First-principles data

We ran HSE03 on MnTe in P42/mnm (remark: not the ground state) and found that its magnetic moment per formula unit is 5.00 μB.
When GaAl3As4 in P3m1 is calculated with r²SCAN+rVV10, the net moment per formula unit is 0.00 μB.
We ran r2SCAN meta-GGA on trigonal CaPd₆Sb₆Sr₂Ti₃ in P3m1, #156 and found that its total magnetic moment per formula unit is 0.00 μB.
We ran DFT (PBEsol) on hexagonal Ag₆AlEu₂Ga₃ in P6̄m2, #187 (remark: another spin order may be lower) and found that its magnetic moment is 14.2 μB per formula unit.
When MnCo3Pt2Ni2 in P-4m2 is calculated with HSE06 hybrid DFT (remark: another spin order may be lower), the net moment per formula unit is 12.14 μB.
We ran r2SCAN meta-GGA on La2CrPdAs2O2 in P-4m2 and found that its magnetic moment is 0.00 μB per formula unit.
When hexagonal BaCo₃Cu₂ in P6/mmm, #191 is calculated with HSE06 hybrid DFT (remark: another spin order may be lower), the total spin moment is 4.82 μB/formula unit.
When rhombohedral CMg₂N₄Ti in R3̄m, #166 is calculated with r²SCAN+rVV10, the magnetic moment is 0.00 μB/formula unit.
When cubic BiCoCu in F4̄3m, #216 is calculated with LDA+SOC (remark: another spin order may be lower), the net magnetisation per formula unit is 0.97 Bohr magnetons.
When CoNi3Si8 in Pm-3m is calculated with r2SCAN meta-GGA, the magnetic moment is 0.00 μB per formula unit.
When triclinic Ag₂InO₆Sb in P1̄, #2 is calculated with r²SCAN+rVV10, the net moment per formula unit is 0.00 μB.
We ran r2SCAN meta-GGA on NaBeP in P63/mmc and found that its magnetic moment per formula unit is 0.00 μB.